{"formula": "Lu2Mn2Si2C", "sg": "C2/m", "xc": "r2SCAN", "volume of the unit cell (Z = 2) [Å³]": 216.4}
{"formula": "BrInS2Sn", "sg": "No. 11", "xc": "r²SCAN+rVV10", "unit cell volume (10 atoms) [Å³]": 276.8}
{"formula": "antiperovskite CFe3Zn", "xc": "PBEsol", "unit cell volume (Z = 1) [Å³]": 52.28}
{"formula": "lanthanum aluminum germanide (La2Al2Ge)", "sg": "No. 63", "xc": "r2SCAN", "volume of the unit cell (Z = 4) [Å³]": 517.8}
{"formula": "AlFSe5Sn2", "sg": "No. 10", "xc": "r²SCAN+rVV10", "cell volume V [Å³]": 1741, "number of formula units Z": 8}
{"formula": "silver aluminum oxide (Ag2Al2O5)", "sg": "No. 12", "xc": "r2SCAN", "volume of the conventional unit cell (Z = 4) [Å³]": 415.1}
{"formula": "IrS4", "sg": "P21/c", "xc": "r2SCAN", "volume of the conventional unit cell (Z = 2) [Å³]": 200.3}
{"formula": "Gd-Fe-Co compound Gd2Fe15Co2", "sg": "No. 166", "xc": "PBE+U", "unit cell volume (hexagonal axes) [Å³]": 775.2, "number of formula units Z": 3}
{"formula": "Al2Cu2NbPd2Ti", "sg": "No. 115", "xc": "PET-MAD-S 1.6 (machine-learned potential)", "cell volume [Å³]": 116.0, "number of atoms in the cell": 8}
{"formula": "La2N2S2Zr", "sg": "No. 187", "xc": "MACE-MPA-0 (machine-learned potential)", "volume of the unit cell (Z = 1) [Å³]": 144.7}
{"formula": "Ag-Cu compound Ag7Cu", "sg": "No. 65", "xc": "EAM (force field)", "unit cell volume (Z = 2) [Å³]": 265.1}
{"formula": "yttrium hafnium nitride (YHf3N3)", "sg": "No. 166", "xc": "r2SCAN", "cell volume V (hexagonal axes) [Å³]": 588.8, "number of formula units Z": 6, "volume per atom [Å³]": 14.02}
{"formula": "La-Ir-Al compound LaIrAl4", "sg": "No. 51", "xc": "r2SCAN", "unit-cell volume (Z = 2) [Å³]": 230.9}
{"formula": "N3OP2Tl", "sg": "No. 46", "xc": "r2SCAN", "volume of the unit cell [Å³]": 378.6, "number of atoms in the cell": 28}
{"formula": "CsAlMo2O8 (cesium aluminum molybdate)", "sg": "No. 164", "xc": "r2SCAN", "cell volume V [Å³]": 217.6, "number of formula units Z": 1}
{"formula": "Fe-Pd-Mn compound Fe2PdMn", "sg": "No. 156", "xc": "PBEsol", "remark": "not the ground state; doubtful", "volume of the conventional unit cell [Å³]": 46.21, "number of formula units Z": 1}